Calculated properties

DFT (r2SCAN) gives Sr4PtO6 (space group No. 167) a specific heat at 300 K of 0.367 J/(g K).
DFT (r2SCAN) predicts that LaNi4Zn (space group No. 216) has an interband ε2 (3 eV) of 11 and an interband ε2 (5 eV) of 11.